* SnAuPdSc (space group F-43m): PBEsol ρ × λ (directional average) 12.99 10⁻¹⁶ Ω m²